Formula	Space group	Case	Functional	Remark	Result
tetragonal Mo2B	I4/mcm	+0.5% biaxial strain in the (001) plane	r²SCAN	-	density of states N(E) averaged over approximately EF ± 0.2 eV 0.662 states/eV per atom; total energy per atom referenced to zero strain 1.014 meV atom⁻¹; average of the two in-plane principal stresses (tension taken as positive) 2.559 GPa
A15 V₃Pb	-	-	BLYP	-	ΔEf 0.37 eV/atom
tetragonal Fr₃RhF₇	P4/mbm, tetragonal	-	r²SCAN	-	absolute difference between majority- and minority-spin VBM energies 0.21 eV; opposite-spin CBM relative to the overall CBM 2.41 eV
Ra4ScWReO12	R3m	-	r²SCAN	-	electron effective mass m* 2.20 mₑ
HgZn2S3	R3m	Cu substituting for Zn (site 1 of 2), 1 in 8	optB88-vdW	doubtful: it includes the strain energy of another functional's geometry	substitution energy E_sub 1.76 eV
cubic TiMo₃	Fm3̄m, cubic	-	SCAN+rVV10	-	density of states N(E) averaged over approximately EF ± 0.2 eV 0.783 states/eV per atom; Fermi-surface average of vF 5.730 10⁵ m/s
monoclinic Na₂LaBiTe₄	P2/m, monoclinic	-	r²SCAN	-	orientationally averaged electronic relative permittivity εr,∞ 8.549; n∞ (orientational average) 2.924
rhombohedral CuNi₃S₈	R3̄, rhombohedral	-	HSE06	-	calculated Eg 0.00 eV